Simulation summary

Task: estimate the r2SCAN with HSE06 band edges result for a phosphorus-on-sulfur substitution in shandite Co3InSnS2 (in the growth that favours it most).
Answer: defect formation energy ΔHD,q (q = 0, EF = EV) 1.31 eV and defect formation energy ΔHD,q (q = -1, EF = EV) 1.31 eV

Task: estimate the r2SCAN+rVV10 with HSE06 band edges result for a selenium self-interstitial in spinel Er2MgSe4 (in the growth that favours it most).
Answer: defect formation energy ΔHD,q (q = +2, EF = EV) 0.74 eV, defect formation energy ΔHD,q (q = +1, EF = EV) 0.75 eV, defect formation energy ΔHD,q (q = 0, EF = EV) 1.18 eV and defect formation energy ΔHD,q (q = -2, EF = EV) 5.77 eV

Q: What does r2SCAN with HSE06 band edges give for hydrogen at an interstitial site in rhombohedral MoTeO6 [R-3, no. 148] (in equilibrium with the phases into which the crystal would decompose)?
A: The defect formation energy ΔHD,q (q = +1, EF = EV) is -2.11 eV and the defect formation energy ΔHD,q (q = -1, EF = EV) is 3.36 eV.

Task: estimate the r2SCAN with HSE06 band edges result for a chlorine vacancy in rhombohedral KZn2(BO3)Cl2 [R32, no. 155] (in the growth that favours it most).
Answer: defect formation energy ΔHD,q (q = +1, EF = EV) -2.19 eV, defect formation energy ΔHD,q (q = 0, EF = EV) 1.76 eV and defect formation energy ΔHD,q (q = -1, EF = EV) 6.36 eV

Q: What does r2SCAN with HSE06 band edges give for a selenium-on-phosphorus substitution in orthorhombic Ca5Al2P6 [Pbam, no. 55] (site 4h at 0.16 0.1 0.5, in the growth that favours it most)?
A: The defect formation energy ΔHD,q (q = +1, EF = EV) is 0.43 eV and the defect formation energy ΔHD,q (q = -1, EF = EV) is 2.12 eV.

Task: estimate the r2SCAN+rVV10 with HSE06 band edges result for a lanthanum-on-strontium substitution in hexagonal SrCuSb [P63/mmc, no. 194] (in the growth that favours it most).
Answer: defect formation energy ΔHD,q (q = +1, EF = EV) 0.58 eV

Task: estimate the r2SCAN+rVV10 with HSE06 band edges result for hydrogen at an interstitial site in rhombohedral PbSnTe2 [R3m, no. 160] (in the growth that favours it most) (remark: further charges may be stable).
Answer: defect formation energy ΔHD,q (q = +1, EF = EV) 1.67 eV and defect formation energy ΔHD,q (q = -1, EF = EV) 1.22 eV

Q: What does r2SCAN+rVV10 with HSE06 band edges give for a selenium vacancy in monoclinic SnSiSe3 [P21/c, no. 14] (site 4e at 0.51 0.72 0.81, in the growth that favours it most)?
A: The defect formation energy ΔHD,q (q = +2, EF = EV) is 0.03 eV.